First-principles data

- Co3Ga16 (Ccce): r²SCAN formation energy relative to the convex hull 15 meV/atom, E_coh 3.24 eV atom⁻¹, Fermi-level density of states 0.21 per eV per atom, γ_band 9.5 mJ/(mol K²), mass per unit volume 7.26 g/cc
- rhombohedral Ba4Au3 (R-3m, No. 166): r²SCAN formation energy relative to the convex hull 20 meV/atom, E_coh 3.31 eV atom⁻¹, Fermi-level density of states 0.74 per eV per atom, γ_band 12.18 mJ/(mol K²), mass per unit volume 7.44 g/cc, energy of formation including the spin-orbit interaction -0.670 eV atom⁻¹
- tetragonal CoPtCu (I4mm, No. 107): PBEsol+DMFT linear specific heat coefficient γ 64.65 mJ/(mol K²)
- monoclinic La2Fe (C2/m, No. 12): r²SCAN formation energy relative to the convex hull 176 meV/atom, E_coh 4.00 eV atom⁻¹, Fermi-level density of states 0.95 per eV per atom, γ_band 6.69 mJ/(mol K²), mass per unit volume 6.18 g/cc
- orthorhombic Fe5CoAl6 (Cmmm, No. 65): PBEsol+DMFT linear specific heat coefficient γ 79.69 mJ/(mol K²)
- orthorhombic Y2Zn2Sn (Cmmm, No. 65): r²SCAN formation energy relative to the convex hull 59 meV/atom, E_coh 3.46 eV atom⁻¹, Fermi-level density of states 0.67 per eV per atom, γ_band 7.90 mJ/(mol K²), mass per unit volume 6.35 g/cc, energy of formation including the spin-orbit interaction -0.575 eV atom⁻¹
- tetragonal Cu2SnGeAs4 (I-4, No. 82): r²SCAN formation energy relative to the convex hull 40 meV/atom, E_coh 3.33 eV atom⁻¹, Fermi-level density of states 0.53 per eV per atom, γ_band 10.00 mJ/(mol K²), mass per unit volume 5.70 g/cc, energy of formation including the spin-orbit interaction -0.024 eV atom⁻¹
- rhombohedral SrSc2Pd9 (R-3m, No. 166): r²SCAN formation energy relative to the convex hull 178 meV/atom, E_coh 4.48 eV atom⁻¹, Fermi-level density of states 0.76 per eV per atom, γ_band 21.5 mJ/(mol K²), mass per unit volume 8.83 g/cc
- amorphous Ta39Zr38Hf23 oxide: r2SCAN+rVV10 (remark: a learned potential made the glass) phonon entropy at 300 K 2.38 k_B per atom, E_ZPE 69.7 meV/atom
- monoclinic BaAu2BiSb (P21/m, No. 11): r2SCAN+rVV10 formation energy relative to the convex hull 48 meV/atom, E_coh 3.64 eV atom⁻¹, Fermi-level density of states 0.34 per eV per atom, γ_band 4.00 mJ/(mol K²), mass per unit volume 10.46 g/cc, energy of formation including the spin-orbit interaction -0.586 eV atom⁻¹
- orthorhombic Zr3Ir2CuZnGa2 (Amm2, No. 38): r²SCAN formation energy relative to the convex hull 5 meV/atom, E_coh 5.45 eV atom⁻¹, Fermi-level density of states 0.48 per eV per atom, γ_band 10.26 mJ/(mol K²), mass per unit volume 10.18 g/cc, energy of formation including the spin-orbit interaction -0.745 eV atom⁻¹
- Y3Cu2Ga9 (Immm): r²SCAN formation energy relative to the convex hull 18 meV/atom, E_coh 3.80 eV atom⁻¹, Fermi-level density of states 0.37 per eV per atom, γ_band 12.3 mJ/(mol K²), mass per unit volume 6.81 g/cc